At the HSE level, W3MoTe8 (P63/mmc) shows a calculated E_g (direct) of 1.29 eV.
At the r²SCAN level, Ti6PdIn (Pm-3, No. 200) shows a Ti 3d partial density of states at the Fermi level per eV per Ti atom of 1.19, a Pd 4d partial density of states at the Fermi level per eV per Pd atom of 0.15, an In 5s partial density of states at the Fermi level per eV per In atom of 0.029 and an In 5p partial density of states at the Fermi level per eV per In atom of 0.20.
At the DFT-LDA level, TiTaFeCo (F-43m, No. 216) (remark: doubtful) shows an enthalpy of formation of -0.33 eV atom⁻¹.
According to r²SCAN, KAlH4 (Pnma) has an effective electron mass in the b direction of 0.66 m_0, a c-axis electron effective mass of 0.67 m_0 and an electron mass parallel to the a-axis of 1.1 m_0.
At the r2SCAN+rVV10 level, Ni3S2 (10-11) on a ZrIr3 (100) substrate shows an interface separation energy of 3.48 J/m2, a shortest distance across the interface of 2.30 Å and a work function difference (film minus the substrate) of -0.08 eV.
At the r²SCAN level, Ca2Ga2O5 (Ima2) (at 300 K) shows a lattice contribution to the thermal conductivity parallel to a of 3.8 W/(m K), a lattice contribution to the b-axis thermal conductivity of 3.7 W/(m K) and a LTC along the c-axis of 3.8 W/(m K).
At the r²SCAN level, KNa2PO3S (Cm, No. 8) shows a principal EFG component V_zz at the K site of 1.15 ×10²¹ V/m², a (V_xx − V_yy)/V_zz at the K site of 0.38, an abs(C_Q) for K of 1.68 MHz, a highest-frequency K NQR line of 0.858 MHz, a principal EFG component V_zz at the Na site of -0.97 ×10²¹ V/m² and a (V_xx − V_yy)/V_zz at the Na site of 0.44.
At the PET-OMat-S (machine-learned potential) level, CdZnPbO4 (Imma, No. 74) shows a G_Hill of 44.97 GPa, a polycrystalline Young's modulus (Hill) of 119.2 GPa, a ν_H of 0.326, a polycrystalline longitudinal sound velocity of 4.805 km/s, a speed of sound (shear waves, polycrystal) of 2.443 km/s and a Debye temperature derived from elastic moduli of 337.1 K.
According to r2SCAN+rVV10, amorphous Hf52Si28La14Ti6 oxide (remark: a learned potential made the glass) has a mass density (ρ) of 6.75 g/cm^3.
At the r2SCAN+rVV10 level, CaSn2Bi (Cmcm, No. 63) shows a calculated density of 7.04 g/cm^3, a ΔE vs. competing phases of 47 meV/atom, a cohesive energy of 3.32 eV atom⁻¹ and a D(E_F) of 0.40 per eV per atom.
According to r2SCAN+rVV10, YScTe3 (P21/m, No. 11) has a B/G of 1.77, a longitudinal sound velocity of 3.43 km/s, a shear sound velocity of 1.95 km/s, a v_m of 2.17 km/s, a Debye characteristic temperature of 202 K and a minimum lattice thermal conductivity of 0.40 W/(m K).
According to r²SCAN, BaSrSi (P4/nmm, No. 129) has an abs(C_Q) for Sr of 0.400 MHz, a highest-frequency Sr NQR line of 0.067 MHz, a principal EFG component V_zz at the Si site of 0.078 ×10²¹ V/m² and a (V_xx − V_yy)/V_zz at the Si site of 0.00.
According to HSE, Sc5Ge3 (P63/mcm, No. 193) (+0.8% uniaxial strain along [1-100]) has a calculated energy band gap of 0.00 eV.
At the HSE06 + SOC level, electrons in BaGa4O7 (P63/m) shows a maximum S²σ/τ at room temperature of 2.3 ×10¹⁰ W/(m K² s) and a maximum S²σ/τ at 900 K of 12 ×10¹⁰ W/(m K² s).
At the HSE level, K2UZr2Se6 (C2/m) shows a calculated energy band gap of 0.00 eV.
At the r2SCAN with HSE06 band edges level, F_S in BiGa2S4 (P4/nnc, No. 126) (in the growth that favours it most) (remark: further charges may be stable) shows a formation energy with the Fermi level at midgap of 0.94 eV.